Formula, Space group, Functional, Result
BaMg4Mn6O15, Im-3m, r2SCAN+U, second-order elastic constant C11 222 GPa; second-order elastic constant C12 96.0 GPa; second-order elastic constant C44 89.7 GPa
La2Co5Si4, Fmmm, r2SCAN, second-order elastic constant C11 219 GPa; second-order elastic constant C12 73.7 GPa; second-order elastic constant C13 103 GPa; second-order elastic constant C22 166 GPa; second-order elastic constant C23 105 GPa; second-order elastic constant C33 195 GPa